Simulation summary

| Crystal | Symmetry | System | observed | Method | Result |
|---|---|---|---|---|---|
| H2O | Cmc21, orthorhombic | - | density 0.92 g/cm³ (ice XI (orthorhombic)); H2O (hexagonal, P63/mmc): cohesive energy 3.3365 eV per atom (0 K) | DFT (PBE) | volumetric mass density 0.97 g/cm3; crystal binding energy relative to isolated atoms 3.60 eV/atom |
| SrCr2O7 | Cmme | no spin | - | DFT (r2SCAN) | volumetric mass density 3.12 g/cm3; crystal binding energy relative to isolated atoms 5.05 eV/atom |
| KBaP | F-43m, cubic | - | - | DFT (r2SCAN) | volumetric mass density 3.09 g/cm3; energy relative to the most stable decomposition products 15 meV/atom; crystal binding energy relative to isolated atoms 2.97 eV/atom |
| Pd3Te2 | Cmcm | - | density 9.87 g/cm³ (Rh3Te2 type, X-ray density, X-ray diffraction) | DFT (r2SCAN) | volumetric mass density 9.62 g/cm3; crystal binding energy relative to isolated atoms 3.70 eV/atom; electronic density of states at the Fermi level N(EF) 0.53 per eV per atom |
| MgGa2Te2 | R-3m, rhombohedral | - | - | rev-vdW-DF2 | volumetric mass density 4.82 g/cm3; energy relative to the most stable decomposition products 159 meV/atom; electronic density of states at the Fermi level N(EF) 0.44 per eV per atom |
| Zr2Ti | P-62m, hexagonal | - | - | DFT (r2SCAN) | volumetric mass density 5.94 g/cm3; crystal binding energy relative to isolated atoms 5.29 eV/atom; electronic density of states at the Fermi level N(EF) 0.83 per eV per atom |
| TlC2O2 | Fmm2, orthorhombic | - | - | r²SCAN+rVV10 | volumetric mass density 5.25 g/cm3; crystal binding energy relative to isolated atoms 5.31 eV/atom |
| monoclinic InSe | - | - | InSe (phase not stated): density 5.55 g/cm³ | rev-vdW-DF2 | volumetric mass density 6.02 g/cm3; energy relative to the most stable decomposition products 5 meV/atom |